DFT results

MgLaAg2Zn2 in P-3m1 by HISS → cell volume V 128.5 Å³, number of formula units Z 1
C₁₄H₁₆N₂O₆S₂ in #14 by r²SCAN+rVV10 → unit cell volume (80 atoms) 788.8 Å³